Computed values

| compound | symmetry | method | short-range HFX fraction α_SR (tuned) [%] | ⟨r²⟩ − ⟨r⟩² of the Wannier function used for tuning [Å²] |
|---|---|---|---|---|
| zinc-blende GaAs | F-43m | an optimally tuned hybrid (PBE-based) | 25.3 | 3.67 |
| monoclinic copper germanium sulfide | - | an optimally tuned hybrid (PBE-based) | 23.7 | 3.32 |
| Ag3AsSe4 | Pmn21 | an optimally tuned hybrid (PBE-based) | 27.4 | 2.44 |